DFT results

Eu2GeSe4 in #11 by r2SCAN+rVV10 -> electron effective mass at 5° from the c axis 0.49 m_0, electron effective mass along the b axis 1.2 m_0, me* (5° from a*) 2.8 m_0
Ti-Ta-Mo compound TiTaMo4 in #65 by r²SCAN -> calculated Eg 0.00 eV
Ga2Al4P3Sb3 in #115 by HSE -> calculated Eg 1.14 eV
Ni-Pd-Cu-Sn compound NiPdCuSn in #216 by r²SCAN -> reflectance at a wavelength of 450 nm 39 %, reflectance at a wavelength of 550 nm 51 %, reflectance at a wavelength of 633 nm 51 %, reflectance at a wavelength of 650 nm 52 %
tetragonal TlSe in I4/mcm, at 300 K by r2SCAN+rVV10 -> upper cut-off frequency enclosing 50% of the integrated spectral thermal conductivity κ(ω) 31 cm-1, upper cut-off frequency enclosing 90% of the integrated spectral thermal conductivity κ(ω) 81 cm-1
hafnium zirconium silicide HfZrSi in #189 by r²SCAN -> electronic DOS at the Fermi energy 0.41 per eV per atom
KNaGdTaO5 in #129 by r²SCAN -> energy separation between the spin-up and spin-down valence band maxima 0.57 eV, CBM offset between the two spin channels 0.18 eV
barium strontium uranium oxide BaSr4U3O14 in #64 by r2SCAN shifted to the HSE06 gap -> index of refraction along a at a wavelength of 589 nm 1.98, refractive index nb at 589 nm 2.00, refractive index nc at 589 nm 2.00
CaEuAgSi3 in Fmmm, (111) surface by r²SCAN -> vacuum work function 3.50 eV
spinel AgIn5S8, Sn atom occupying an In lattice site, on the 16e position, fractional coordinates 0.63, 0.63, 0.63 by r2SCAN with HSE06 band edges -> ε(+1/0) − Ev 0.94 eV, Ec − ε(+1/0) 0.01 eV
silver protactinium niobium oxide AgPa2NbO8 in #82 by r2SCAN with spin–orbit coupling -> valence-band spin-splitting energy 25 meV, valence-band spin-splitting strength αv 0.17 eV Å, conduction band spin-splitting energy 36 meV
W-Pt compound WPt in #38, Pd atom occupying a Pt lattice site (next to 4 Pt and 8 W), 1 out of 18 by r²SCAN -> lattice parameter a 4.487 Å, b lattice parameter 8.467 Å, unit cell dimension c 4.845 Å, average distance from the dopant site to its 12 nearest neighbors 2.799 Å, per-atom volume change ΔV/V0 -0.059 %
Hf-Pt-Ni compound HfPt2Ni in #139 by r²SCAN -> ΔEf -0.91 eV per atom
amorphous Bi–Pb–O (22.2 at.% Bi, 22.2 at.% Pb and 55.6 at.% O) by r2SCAN+rVV10 (remark: a learned potential made the glass; the cells have voids) -> material density 8.19 g/cm³
lanthanum gold germanide LaAuGe in #186, holes by r2SCAN with spin–orbit coupling (remark: The undoped crystal's own electrons and holes change the coefficient by 10 μV/K or more up to 10²⁰ per cm³ at 300 K, up to 10²⁰ at 600 K and up to 10²¹ at 900 K, and the second set's often at heavier doping and lower temperature too. Those values, of which some even have their sign reversed, hang on the overlap, and on giving electrons and holes the same relaxation time. r2SCAN can close a real gap) -> Seebeck coefficient at 900 K and a carrier concentration of 1e+18 cm⁻³ -7 μV K⁻¹, Seebeck coefficient at 900 K and a carrier concentration of 1e+21 cm⁻³ 23 μV K⁻¹
Pt-Fe-Ni compound PtFeNi4 in #47 by MS-PBEl (remark: doubtful: it includes the strain energy of another functional's geometry) -> ΔEf -0.10 eV per atom
CaV2O4 in P21/m by HSE -> calculated Eg^dir 2.75 eV [experimental value: CaV2O4 (calcium ferrite type, Pnma): optical gap = 0.07 eV (polycrystal, onset of interband conductivity, optical conductivity)]
Mg2SiO4 in Cmc21, +2.4% biaxial strain in the (001) plane, other dimensions held by HSE12 -> calculated Eg 6.74 eV [experimental value: unstrained Mg2SiO4 (forsterite, Pnma): optical gap = 7.5 eV (single crystal, onset of absorption, possibly excitonic, band gap may be higher, optical transmission)]
Co-Pt-Ni compound CoPtNi in #44 by EAM (force field) -> volume per atom 12.0 Å3/atom
Li2SrCoO4 in I-42m by r2SCAN+U -> Curie temperature 112 K, mean-field transition temperature TMF 145 K, Weiss temperature θW 145 K, magnon band width 29 meV, magnon stiffness 61 meV Å², exchange stiffness parameter 1.3 pJ/m
strontium iridium silver germanide Sr2Ir3AgGe4 in #115 by r²SCAN -> Sr 4d PDOS at EF (states/eV/Sr atom) 0.50, Ir 5d PDOS at EF (states/eV/Ir atom) 0.69, Ag 4d PDOS at EF (states/eV/Ag atom) 0.098, Ge 4s PDOS at EF (states/eV/Ge atom) 0.045, Ge 4p PDOS at EF (states/eV/Ge atom) 0.48
Mg2Ge2As3P in C2, (100) surface by r²SCAN -> E_surf 0.82 J m-2
LiNpICl4 in #12 by r2SCAN+U -> net spin moment 0.00 μB/atom
ordered CdSnAs0.5P1.5 in #5 by r2SCAN+rVV10 -> shear modulus 29.6 GPa, Young's modulus (Y) 77.1 GPa, Poisson's coefficient ν 0.30, D_calc 5.06 g/cm³, bulk modulus of elasticity 64.9 GPa, A^U 0.76